- alpha-aluminum(III) oxide, C_Al-Si_Al complex: HSE06 (remark: shallow levels aren't counted) most positive stable charge state 3 e
- C12H12Eu2O16 (P-1): r2SCAN+rVV10 distance to the convex hull 105 meV per atom, atomization energy per atom 5.21 eV per atom, density 2.77 g/cm^3